DFT results

- CdBeO$_2$ (I$\bar{4}$2d): r²SCAN effective mass of electrons 0.35 m0
- Cs$_2$La$_2$ZnCdSe$_6$ (Amm2): r²SCAN+D4 effective mass of electrons 0.32 m0
- NaSO$_2$Br (P2$_1$/m): HSE effective mass of electrons 0.66 m0
- NaLiHfO$_3$ (C2/c): r²SCAN effective mass of electrons 0.85 m0
- K3Au3As2 (R-3m): LAK (remark: doubtful) effective mass of electrons 0.38 m0
- ZnBeTe$_2$ (P$\bar{4}$m2): r²SCAN+rVV10 effective mass of electrons 0.33 m0
- FeSnF$_6$ (C2/m): r²SCAN+U effective mass of electrons 0.60 m0
- Rb2Hg3Te4 (Pbcn): r²SCAN+rVV10 effective mass of electrons 0.20 m0
- C$_5$FeO$_5$ (C2/c): HLE17 effective mass of electrons 5.55 m0
- CsRbNpBr$_6$ (P$\bar{3}$1c): r²SCAN+rVV10 effective mass of electrons 46.00 m0
- BiTiNbO6 (P1): r²SCAN effective mass of electrons 1.60 m0
- TlAg3HfTe4 (P-43m): r²SCAN+rVV10 effective mass of electrons 0.71 m0
- CI$_3$F$_3$Ge (C2/m): r²SCAN+D3(BJ) effective mass of electrons 1.11 m0
- silver potassium nitrate (C2/c): r²SCAN effective mass of electrons 1.70 m0
- HfZr$_2$TiS$_8$ (Pm), free-standing 2D crystal, 2L: r²SCAN+D3(BJ) (remark: doubtful) effective mass of electrons 0.63 m0
- CsRb2HgH5 (I4/mcm): r²SCAN effective mass of electrons 0.62 m0
- SrRhO$_6$Br (P312): r²SCAN (remark: doubtful) effective mass of electrons 1.95 m0
- LiMoSiO$_4$ (Cmcm): r²SCAN+U effective mass of electrons 1.30 m0
- K$_2$Cu$_3$P$_4$O$_{12}$F$_4$ (P2$_1$/c): r²SCAN effective mass of electrons 7.90 m0
- Rb$_3$Ag$_3$Sb$_2$ (R$\bar{3}$m): GGA-PBEsol effective mass of electrons 0.30 m0
- SnGeSTe (Pm), +3% uniaxial strain parallel to [010]: HSE effective mass of electrons 0.24 m0
- cesium monoantimonide (P2$_1$2$_1$2$_1$): r²SCAN+rVV10 effective mass of electrons 0.49 m0
- WO2(TeO3) (Cc): r²SCAN effective mass of electrons 2.30 m0
- Cs3NpSe4 (Cmmm): r²SCAN+rVV10 effective mass of electrons 5.10 m0
- K$_2$SCl$_6$ (Fm$\bar{3}$m): WC effective mass of electrons 0.49 m0
- CaBi2O6 (P-31m), -0.5% biaxial strain in the (10-10) plane: r²SCAN effective mass of electrons 0.37 m0
- CsRb$_2$WO$_3$F$_3$ (R3): r²SCAN effective mass of electrons 3.03 m0
- lanthanum copper oxyselenide (P4/nmm): r²SCAN effective mass of electrons 0.61 m0
- BiSbTe$_2$I$_2$ (Pm): vdW-DF3-opt2 effective mass of electrons 0.37 m0
- RbAg$_2$AsS$_4$ (I222): r²SCAN+rVV10 effective mass of electrons 0.54 m0
- CsNa2SbSeS3 (Cm): r²SCAN effective mass of electrons 0.99 m0
- Ra$_3$Si$_6$O$_9$N$_4$ (P3): r²SCAN effective mass of electrons 0.38 m0